Calculations on Li3Ca2 in P-3m1 with LDA (remark: doubtful: it includes the strain energy of another functional's geometry) yield a formation energy of 0.13 eV per atom.

With N12, we obtain for Cu2AuPd in R3m a formation energy of -0.03 eV per atom.

With r2SCAN+rVV10, we obtain for Tl2Se in P-3m1 a formation energy of -0.41 eV per atom. In experiments on Tl2Se (phase not stated), the formation enthalpy is -94.1 kJ/mol (298.15 K).

Calculations on V7Ge in Pm-3 with RPA@r2SCAN yield a formation energy of -0.19 eV per atom.